Simulation summary

The (101̄0) surface of KCuTe (#194) was studied in r2SCAN+rVV10, where its surface energy γ equals 0.52 J m-2.

Within r2SCAN+rVV10, the (112̄0) surface of cadmium sulphide (CdS) (#160) (top layer CdS, then CdS) is found to have a surface energy γ of 0.56 J m-2.